Computed values

| Formula | Symmetry | System | Functional | Remark | Result |
|---|---|---|---|---|---|
| ZrOsAs | P-62m | 189Os Mössbauer spectrum | r2SCAN meta-GGA | - | isomer shift δ at the Os site referred to the iridium-189 source 0.75 mm/s |
| orthorhombic In3S4 | Cmmm | with the lattice vectors of Sc3S4 | r2SCAN meta-GGA | - | density of states within about 0.2 eV of the Fermi energy 0.125 states/eV per atom; G_H 49.10 GPa; isotropic Young's modulus in the Voigt–Reuss–Hill (VRH) scheme 127.3 GPa; ν_VRH 0.297; v_L (polycrystal) 5.504 km s⁻¹; transverse sound velocity v_t of the polycrystalline aggregate 2.960 km s⁻¹ |
| Ag3TeSe2 | C2/m | - | r²SCAN+rVV10 | - | imaginary part of the interband dielectric function at 3 eV 6.6; imaginary part of the interband dielectric function at 5 eV 6.7 |
| Mg2Au3Al2 | C2/m | - | r2SCAN meta-GGA | - | unscreened intraband plasma energy 7.10 eV; minimum Drude plasma frequency over polarization directions 6.89 eV; lowest plasmon energy 10.55 eV; plasmonic FOM (−Re ε/Im ε) at 633 nm 0.86; solar absorptance α_s (opaque) 25 %; visible light transmittance of a 10 nm film 25 % |
| hexagonal Sc5Si3 | P63/mcm | - | B3LYP | - | volume 20.0 Å³/atom |
| triclinic NTe2O | P-1 | - | r²SCAN+D3(BJ) | - | lowest Γ-point phonon frequency excluding acoustic modes (imaginary reported as negative) 26.94 1/cm |
| rhombohedral Ni5Ti(PO4)6 | R3 | - | r²SCAN+U | - | computed band gap E_g of the nonmetallic spin channel 3.55 eV |
| orthorhombic Li11Ti24N36 | Pmmm | - | r2SCAN meta-GGA | - | heat of formation -1.59 eV atom⁻¹ |
| rhombohedral CaSnB2S6 | R-3 | - | r²SCAN + SOC | - | spin-splitting energy ΔE (VB) 0.00 meV; valence-band spin-splitting coefficient α 0.00 eV Å; CB spin splitting 0.00 meV; coefficient α of the linear-in-k spin splitting in the conduction band 0.00 eV Å |
| orthorhombic AgAu2Zn3 | Cmmm | - | r2SCAN meta-GGA | - | avg. Im ε_inter for λ from 800 to 2500 nm 22 |
| KYbS2 | R-3m | - | r2SCAN meta-GGA | - | resistivity × MFP, worst axis 612 ×10⁻¹⁶ Ω m² |
| monoclinic ordered CuGaTe1.5Se0.5(001) slab | C2 | top layer Te, then Ga, from the bulk band edges | HSE06 hybrid DFT | - | surface ionisation energy 5.28 eV |
| tetragonal Ba2PtSbN | P4/mmm | - | HSE06 hybrid DFT | - | computed band gap with SOC 0.00 eV |
| rhombohedral Mg2CuAu4Sn | R-3m | - | r2SCAN meta-GGA | - | optical reflectivity R at 450 nm 72 %; optical reflectivity R at 550 nm 75 %; optical reflectivity R at 633 nm 73 %; optical reflectivity R at 650 nm 73 % |
| Co2FeAl (111) deposited on Sm2O2S (0001) | - | - | r²SCAN+rVV10 | - | shortest distance across the interface 1.83 Å |
| chalcostibite CuSbS2 | Pnma | electrons | r²SCAN + SOC | The undoped crystal's own electrons and holes change the coefficient by 10 μV/K or more up to 10¹⁸ per cm³ at 900 K, and the second set's often at heavier doping and lower temperature too. Those values hang on the gap, and on giving electrons and holes the same relaxation time. r2SCAN usually makes a gap too narrow | peak thermoelectric power factor per relaxation time at 300 K 33 ×10¹⁰ W/(m K² s); peak thermoelectric power factor per relaxation time at 600 K 69 ×10¹⁰ W/(m K² s); peak thermoelectric power factor per relaxation time at 900 K 91 ×10¹⁰ W/(m K² s) |
| monoclinic Sc6Ge2BiTe3 | C2/m | - | r2SCAN meta-GGA | - | compression modulus 69 GPa |
| Y8SnAs3Te4 | R-3m | - | r²SCAN+rVV10 | - | Y–As nearest-neighbor distance 2.89 Å; Y–Sn nearest-neighbor distance 2.96 Å; Y–Te nearest-neighbor distance 3.08 Å |
| monoclinic C5H4MnN2O5 | P21 | - | r²SCAN + SOC | - | magnetocrystalline anisotropy K 0.019 MJ/m³; magnetocrystalline anisotropy (MCA) 0.020 meV per magnetic atom |
| monoclinic potassium disilicate (K2Si2O5) | Cc | N at the O position (N_O), Wyck. 4a, frac. coords. 0.18 0.17 0.32 | r²SCAN with HSE06 band edges | further charges may be stable | 0–0 transition energy for electron capture starting from charge state 0 3.73 eV; relaxation energy E_rel (electron capture, initial charge 0) 1.27 eV; average phonon energy for electron capture in charge state 0 82 meV; lower bound on the Huang–Rhys factor S for electron capture in charge state 0 15.4; classical barrier for nonradiative electron capture in the 0 charge state 1.19 eV; peak emission energy E_em for electron capture at charge 0 (if radiative) 2.46 eV |
| I4/mmm VNi3(001) on P43212 Y2Ge2O7(001) | - | - | r²SCAN+rVV10 | - | shortest distance across the interface 1.83 Å |
| trigonal Ti6O | P-31c | - | r2SCAN meta-GGA | - | ħω_max 64 meV |
| Bi2ScO4F | P4/mmm | - | r2SCAN meta-GGA | - | modulus of the scandium nuclear quadrupole coupling e²Qq/h 1.54 MHz; position of the highest-frequency peak in the scandium NQR spectrum 0.331 MHz; EFG tensor eigenvalue V_zz for O -5.06 ×10²¹ V/m²; O-site field-gradient asymmetry parameter 0.70; modulus of the oxygen nuclear quadrupole coupling e²Qq/h 3.13 MHz; position of the highest-frequency peak in the oxygen NQR spectrum 0.870 MHz |
| BaHf2F11 | Ibam | - | r2SCAN meta-GGA | - | orbital-resolved DOS at E_F for Ba 5d (eV⁻¹ per Ba atom) 0.024; orbital-resolved DOS at E_F for Hf 5d (eV⁻¹ per Hf atom) 0.006; orbital-resolved DOS at E_F for F 2p (eV⁻¹ per F atom) 1.05 |